Calculated properties

We ran DFT (PBEsol) on Zr4CuZnGa2 [R-3m] and found that its volume of the conventional unit cell (hexagonal axes, Z = 3) is 427.8 Å³.
When rubidium hexachlorozirconate [No. 148] is calculated with PET-OMat-S (machine-learned potential), the volume of the conventional unit cell (hexagonal axes) is 857.2 Å³ and the number of formula units Z is 3.
We ran DFT-LDA on BeO [Fm-3m] and found that its volume of the conventional unit cell (Z = 4) is 46.67 Å³.
When Mg4CrSTe4 [I-4] is calculated with DFT (PBEsol), the volume of the conventional unit cell is 595.7 Å³ and the number of formula units Z is 2.
We ran DFT (r2SCAN) on F3Sn [No. 132] and found that its volume of the conventional unit cell is 235.2 Å³, its number of atoms in the cell is 16 and its volume per atom is 14.70 Å³.
When carbon dioxide [No. 62] is calculated with MACE-MPA-0+D3(BJ) (machine-learned potential) (remark: doubtful: it relaxed to a cell whose proportions differ from the given one's by over 8%), the volume of the conventional unit cell (12 atoms) is 215.9 Å³ and the volume per atom is 17.99 Å³.
When SnGeSi [Cm] is calculated with PET-MAD-S 1.6 (machine-learned potential), the volume of the conventional unit cell is 306.5 Å³ and the number of formula units Z is 4.
When F7Ge2H [No. 160] is calculated with rev-vdW-DF2, the volume of the conventional unit cell (hexagonal axes) is 492.0 Å³ and the number of atoms in the cell is 30.
When CoMo3Ru4 [No. 35] is calculated with DFT (PBEsol), the volume of the conventional unit cell is 220.0 Å³ and the number of atoms in the cell is 16.
We ran PET-OMat-S (machine-learned potential) on In5GeS4 [I4/m] and found that its volume of the conventional unit cell (20 atoms) is 463.4 Å³.
When B2 LiMg [No. 221] is calculated with DFT (PBEsol), the volume of the conventional unit cell is 39.90 Å³ and the number of formula units Z is 1.
When N6Sc5Y [No. 12] is calculated with MACE-MPA-0 (machine-learned potential), the volume of the conventional unit cell (24 atoms) is 290.8 Å³.
We ran DFT (r2SCAN) on As3BN [No. 1] and found that its volume of the conventional unit cell is 1138 Å³, its number of formula units Z is 10 and its volume per atom is 22.77 Å³.
We ran DFT (r2SCAN) on O3Zr5 [No. 4] and found that its volume of the conventional unit cell is 970.9 Å³ and its number of atoms in the cell is 64.
We ran SevenNet-l3i5 (machine-learned potential) on TaW5Mo6 [Immm] and found that its volume of the conventional unit cell is 387.6 Å³ and its number of formula units Z is 2.
When AsBeNaO4 [No. 82] is calculated with DFT (r2SCAN), the volume of the conventional unit cell (Z = 2) is 168.6 Å³ and the volume per atom is 12.04 Å³.